{"formula": "BaCu3V2O8(OH)2", "sg": "P-1", "xc": "r²SCAN+U", "⟨q_Bader⟩(Ba) [e]": 1.69, "⟨q_Bader⟩(Cu) [e]": 1.29, "⟨q_Bader⟩(V) [e]": 2.27, "⟨q_Bader⟩(O) [e]": -1.14, "⟨q_Bader⟩(H) [e]": 0.66}
{"formula": "La8PtAg2", "sg": "C2/m", "xc": "r2SCAN", "⟨q_Bader⟩(La) [e]": 0.74, "⟨q_Bader⟩(Pt) [e]": -2.36, "⟨q_Bader⟩(Ag) [e]": -1.77}
{"formula": "Y2AuO4", "sg": "I4/mmm", "xc": "r2SCAN", "⟨q_Bader⟩(Y) [e]": 2.24, "⟨q_Bader⟩(Au) [e]": 0.75, "⟨q_Bader⟩(O) [e]": -1.31}
{"formula": "Au2SnTe3", "sg": "P-3m1", "xc": "r²SCAN+rVV10", "⟨q_Bader⟩(Au) [e]": -0.36, "⟨q_Bader⟩(Sn) [e]": 0.68, "⟨q_Bader⟩(Te) [e]": 0.02}
{"formula": "YIr2Ge4", "sg": "Pnma", "xc": "r2SCAN", "⟨q_Bader⟩(Y) [e]": 1.71, "⟨q_Bader⟩(Ir) [e]": -1.21, "⟨q_Bader⟩(Ge) [e]": 0.18}
{"formula": "TiCoRuGe", "sg": "F-43m", "xc": "r2SCAN", "⟨q_Bader⟩(Ti) [e]": 1.39, "⟨q_Bader⟩(Co) [e]": -0.23, "⟨q_Bader⟩(Ru) [e]": -1.03, "⟨q_Bader⟩(Ge) [e]": -0.13}
{"formula": "AgHgRhF6", "sg": "P-31c", "xc": "r2SCAN", "⟨q_Bader⟩(Ag) [e]": 0.86, "⟨q_Bader⟩(Hg) [e]": 1.31, "⟨q_Bader⟩(Rh) [e]": 1.67, "⟨q_Bader⟩(F) [e]": -0.64}
{"formula": "NaTl3Ce2Se6", "sg": "C2/m", "xc": "r²SCAN+rVV10", "⟨q_Bader⟩(Na) [e]": 0.86, "⟨q_Bader⟩(Tl) [e]": 0.56, "⟨q_Bader⟩(Ce) [e]": 1.83, "⟨q_Bader⟩(Se) [e]": -1.03}
{"formula": "Ti5As3N", "sg": "P63/mcm", "xc": "r2SCAN", "⟨q_Bader⟩(Ti) [e]": 1.33, "⟨q_Bader⟩(As) [e]": -1.63, "⟨q_Bader⟩(N) [e]": -1.75}
{"formula": "PdPaS3", "sg": "P21/c", "xc": "r2SCAN", "⟨q_Bader⟩(Pd) [e]": 0.25, "⟨q_Bader⟩(Pa) [e]": 2.28, "⟨q_Bader⟩(S) [e]": -0.84}
{"formula": "TlAl(BO3)2", "sg": "R-3", "xc": "r2SCAN", "⟨q_Bader⟩(Tl) [e]": 1.75, "⟨q_Bader⟩(Al) [e]": 2.61, "⟨q_Bader⟩(B) [e]": 2.42, "⟨q_Bader⟩(O) [e]": -1.53}
{"formula": "Y2CrNiSi2C", "sg": "Cm", "xc": "r2SCAN", "⟨q_Bader⟩(Y) [e]": 1.72, "⟨q_Bader⟩(Cr) [e]": 0.57, "⟨q_Bader⟩(Ni) [e]": -0.41, "⟨q_Bader⟩(Si) [e]": -1.00, "⟨q_Bader⟩(C) [e]": -1.59}
{"formula": "Ni2Pd8Zn", "sg": "C2/m", "xc": "r2SCAN", "⟨q_Bader⟩(Ni) [e]": 0.38, "⟨q_Bader⟩(Pd) [e]": -0.17, "⟨q_Bader⟩(Zn) [e]": 0.56}
{"formula": "K2Na3TlBr6", "sg": "C2/m", "xc": "r²SCAN+rVV10", "⟨q_Bader⟩(K) [e]": 0.83, "⟨q_Bader⟩(Na) [e]": 0.88, "⟨q_Bader⟩(Tl) [e]": 0.65, "⟨q_Bader⟩(Br) [e]": -0.82}
{"formula": "Ba2Pt4AgIn3", "sg": "P-4m2", "xc": "r2SCAN", "⟨q_Bader⟩(Ba) [e]": 1.35, "⟨q_Bader⟩(Pt) [e]": -1.08, "⟨q_Bader⟩(Ag) [e]": -0.06, "⟨q_Bader⟩(In) [e]": 0.56}
{"formula": "BiHgBr5", "sg": "C2/c", "xc": "r²SCAN+rVV10", "⟨q_Bader⟩(Bi) [e]": 1.53, "⟨q_Bader⟩(Hg) [e]": 0.73, "⟨q_Bader⟩(Br) [e]": -0.45}